Crystal, Space group, Theory, Remark, Result
monoclinic CdMg₄O₅, "Cm, no. 8", PBE, -, unit cell volume 261.2 Å³; number of formula units Z 2
SiGe, Cm, r2SCAN, -, unit cell volume 341.6 Å³; number of atoms in the cell 16
LiV(HPO4)(PO4), P21, r2SCAN+U, -, unit cell volume (26 atoms) 270.1 Å³
trigonal Y₃Ga₅HfO₁₄, "P321, no. 150", r2SCAN, -, unit cell volume 282.9 Å³; number of formula units Z 1
monoclinic Pd₈Se₂S, "C2/m, no. 12", r2SCAN, -, unit cell volume (22 atoms) 346.7 Å³; volume per atom 15.76 Å³
orthorhombic TaNiGe, "Pnma, no. 62", PET-OMAD-S (machine-learned potential), -, unit cell volume (Z = 4) 165.8 Å³; volume per atom 13.82 Å³
orthorhombic BaTaN₃, "Cmcm, no. 63", PET-OMat-S (machine-learned potential), -, unit cell volume 362.5 Å³; number of atoms in the cell 20
WMo2Al, Ama2, r2SCAN, -, unit cell volume (Z = 4) 243.8 Å³
VRu, Cmmm, r2SCAN, -, unit cell volume (Z = 4) 106.8 Å³
monoclinic Zn₂SnSb₂, "C2/m, no. 12", r2SCAN+rVV10, -, unit cell volume 555.2 Å³; number of formula units Z 4; volume per atom 27.76 Å³
rhombohedral MgSnO₃, "R32, no. 155", r2SCAN, -, "unit cell volume (hexagonal axes, Z = 6) 337.4 Å³; volume per atom 11.25 Å³"
half-Heusler TiNiSn, -, MS2, -, unit cell volume (Z = 4) 201.8 Å³
HfMoVN3, Imm2, r2SCAN, -, unit cell volume 123.2 Å³; number of formula units Z 2
AgSnCl3, R-3, HSE06, -, unit cell volume (hexagonal axes) 857.0 Å³; number of atoms in the cell 30
Sc2Ge5, Pmm2, r2SCAN, -, unit cell volume (77 atoms) 1591 Å³
tetragonal RbNi₂As₂, "I4/mmm, no. 139", SevenNet-0 (machine-learned potential), doubtful: it relaxed to a cell whose proportions differ from the given one's by over 8%, unit cell volume 208.6 Å³; number of formula units Z 2